DFT results

According to r²SCAN, GdY(PO4)2 in I-4m2 has a nearest neighbours (P–O) of 1.54 Å, a nearest neighbours (Y–O) of 2.33 Å and a nearest neighbours (Gd–O) of 2.34 Å.
At the r2SCAN+rVV10 level, CsBaSb in P63/mmc shows an energy above hull of 0.0 meV/atom, a cohesive energy of 2.95 eV/atom, a density of 5.25 g/cm³ and a formation energy with spin-orbit coupling of -1.023 eV/atom.
At the r²SCAN level, CuNi2Y in R-3m shows a permittivity at 633 nm (ε1) of -4.8 and a permittivity at 633 nm (ε2) of 19.
According to r²SCAN, Ru5TiZr4 in P4/mmm has a wavelength (dip in reflectance) of 520 nm and a reflectance (dip in reflectance) of 52 %.
According to r2SCAN+rVV10, amorphous Sb34Ge18Se25Te23 (remark: a learned potential made the glass) has a harmonic heat capacity (500 K) of 0.238 J/(g K) and a harmonic heat capacity (600 K) of 0.239 J/(g K).
According to r²SCAN, Ag4MnSe4 in I-42m has an electrons per atom (filled shells, Ag 4d) of 9.8, a band centre from the Fermi level (filled shells, Ag 4d) of -3.97 eV, an electrons per atom (filled shells, Mn 3d) of 5.4, a band centre from the Fermi level (filled shells, Mn 3d) of -2.95 eV, an electrons per atom (filled shells, Se 4p) of 4.7 and a band centre from the Fermi level (filled shells, Se 4p) of -2.96 eV.
At the r²SCAN level, Al2S4Sr in Cccm shows a mean Bader charge (Sr) of 1.60 e, a mean Bader charge (Al) of 2.35 e and a mean Bader charge (S) of -1.58 e.
According to r2SCAN+rVV10, ZnGa2Te4 in I-42m has a mean electron mass of 0.27 m_e.
According to r²SCAN, a (001)-oriented surface of OSZn2 in I-42d (top layer half a layer of Zn, then OS) has a computed gap at face of 1.72 eV.
At the r²SCAN level, Al2HfPt9 in P4/mmm shows a shear modulus of 97.7 GPa, a Young's modulus of 259 GPa, a Poisson ratio of 0.33, a density of 18.1 g/cm³, a hydrostatic bulk modulus of 247 GPa and a universal anisotropy index of 0.24.
At the HSE level, interstitial H at the Pt(001)/GaAs(001) interface (1.56×10¹⁴ per cm²) (remark: an idealized interface; the same calculation in r2SCAN failed its lab check on Si and Ge) shows an electron barrier of 0.84 eV and a hole barrier of 0.51 eV.
According to r²SCAN, BaCu3P3 in Pm-3n (remark: metallic, and in good metals electrons carry most of the heat) has a bulk over shear modulus of 3.94, a longitudinal sound speed of 4.69 km/s, a transverse sound speed of 2.04 km/s, a mean sound speed of 2.31 km/s, a Debye temperature of 258 K and a minimum lattice thermal conductivity of 0.69 W/(m K).
According to r2SCAN+rVV10, a Cmcm Ca3VN3(100)/Ia-3 Ho2O3(100) stack has a work of separation of 2.11 J/m², a shortest distance across of 2.13 Å and an interface dipole of -1.74 eV.
According to r2SCAN+rVV10, AgAlP2Se6 in C2 has a hole mass (along b) of 0.41 m_e, a hole mass (at 10° from [101]) of 0.72 m_e and a hole mass (at 3° from [10−1]) of 1.6 m_e.
At the r²SCAN level, Ag2BPPd6 in R-3 shows a colour CIELAB (L*) of 78, a colour CIELAB (a*) of 0.00, a colour CIELAB (b*) of 0.00 and a colour CIELAB (C*) of 0.00.
According to HSE, the S vacancy (V_S) in 2H-SZn (remark: further charges may be stable) has a transition level above valence band (+2/0) of 1.56 eV, a transition level below conduction band (+2/0) of 1.88 eV, a transition level above valence band (0/-2) of 3.19 eV and a transition level below conduction band (0/-2) of 0.24 eV.